DFT results

CuO2Sn (P4mm); PBE+D3(BJ); conventional cell volume (Z = 1): 61.14 Å³
AlB2-type B2Ho; optB86b-vdW; conventional cell volume: 35.46 Å³; number of formula units Z: 1; volume per atom: 11.82 Å³
hcp Tc; LAK; conventional cell volume (2 atoms): 29.44 Å³; volume per atom: 14.72 Å³
La6NO5 (C2/m); r2SCAN; conventional cell volume (Z = 2): 415.0 Å³